Simulation summary

[r²SCAN] intermetallic PtTl2 (space group Fm-3m): bulk modulus K = 70 GPa
[r²SCAN] zirconium nickel arsenide (ZrNi4As2) (space group P4_2/mnm): theoretical bandgap = 0.0 eV
[r²SCAN] W2RhPt5 (space group Amm2): average W Bader charge = 1.36 e, average Rh Bader charge = -0.18 e, average Pt Bader charge = -0.51 e
[GGA-PBEsol] intermetallic MgPtPd2 (space group P4/mmm), Au_Pd center, sublattice concentration 1/16: density of states N(E) averaged over approximately E_F ± 0.4 eV = 0.816 states/eV per atom
[r²SCAN] ordered CuIn0.5Al0.5Se2 (space group I-4): Al NQCC (absolute value) = 0.603 MHz, max. NQR freq. (Al) = 0.181 MHz, V_zz(Se) = -12.8 ×10²¹ V/m², EFG asymmetry parameter η at the Se site = 0.87
[r²SCAN] Si(001) with a CoSi overlayer, with Ba segregation: γ_int = 1.41 J m-2
[HSE06] ordered CdMo0.5W0.5O4 (space group I-4): theoretical direct band gap = 4.244 eV
[r²SCAN] Hf6GeSb2 (space group P-62m): bulk modulus K = 132 GPa
[r²SCAN] intermetallic CaMgZn4 (space group F-43m): σ_abs/V for a small spherical nanoparticle in water at λ = 400–700 nm = 8.8 μm²/μm³, σ_abs/V for a small spherical nanoparticle in water at λ = 700–1350 nm = 3.5 μm²/μm³
[r²SCAN] TiRu2RhAl2 (space group Cmmm) (remark: without LO-TO splitting): highest optical phonon frequency at Γ = 348 1/cm
[HSE06] CuIn2SbSe2 (space group I-4m2): theoretical direct band gap = 0.262 eV
[r²SCAN] calcium ruthenium oxide (CaRuO4) (space group Pbcn): energy above the convex hull = 3 meV per atom, energy of cohesion = 5.11 eV per atom, theoretical density = 4.32 g/cm³
[r²SCAN+rVV10] gallium oxide (Ga2O3) (space group R-3m), spin polarisation off: theoretical density = 5.82 g/cm³, energy of cohesion = 4.90 eV per atom; vs lab value: Ga2O3 (C2/m): cohesive energy = 4.94 eV per atom (heats of formation); Ga2O3 (α, R-3c): density = 6.46 g/cm³
[AM05] NiCO3 (space group R-3c): theoretical smallest direct gap = 1.30 eV
[GGA-PBEsol] GeSi3 (space group Cmcm): bulk modulus K = 87 GPa
[OFR2] C4H6N2Te2Ge (space group Pmmn), at 3 GPa: theoretical direct band gap = 2.087 eV
[r²SCAN with HSE06 band edges] α-NdB3O6, O_i center (remark: further charges may be stable; 4f levels left out): (0/1−) charge transition level above the VBM = 1.99 eV, (0/1−) charge transition level below the CBM = 5.40 eV, (1−/2−) charge transition level above the VBM = 2.20 eV, (1−/2−) charge transition level below the CBM = 5.18 eV
[r²SCAN] Cu2PtNiSr4P4 (space group Imm2), (001) plane strained biaxially by +2%: V/N = 21 Å³ per atom
[r²SCAN] Y2MnCuC (space group P4/mmm): V/N = 19 Å³ per atom
[r²SCAN] intermetallic ScTaRh6 (space group Fm-3m): ħω_p (intraband, unscreened) = 6.01 eV, energy of the lowest-lying plasmon = 9.91 eV, −ε′/ε″ (633 nm) = 0.19, solar absorptance of an opaque sample = 35 %, daylight transmittance of a 10 nm film = 16 %, mean interband ε″ (800–2500 nm) = 42
[HSE06 + SOC] Al0.75Ga0.25Sb/MgSe0.5Te0.5, strained to Al0.1875Ga0.8125Sb (110): barrier height for holes going from Al0.75Ga0.25Sb to MgSe0.5Te0.5 = 1.658 eV, theoretical band gap of Al0.75Ga0.25Sb = 1.363 eV, theoretical band gap of MgSe0.5Te0.5 = 2.925 eV
[LC-ωPBE] Ge2H12B2N2 (space group P2_1/c), at 1 GPa: theoretical direct band gap = 10.03 eV
[GGA-PBEsol] ZrTl6 (space group Fm-3m), on the lattice of ZrIn6: bulk modulus K = 84 GPa
[r²SCAN] intermetallic NiRu2Ir2 (space group C2/c): Ru NQCC (absolute value) = 22.3 MHz, max. NQR freq. (Ru) = 6.61 MHz